First-principles data

formula	symmetry	functional	Sommerfeld coefficient γ [mJ/(mol K²)]
TiFePb	Cmcm	PBEsol+DMFT	12.159
TiHfZr7	P-6m2	PBEsol+DMFT	18.873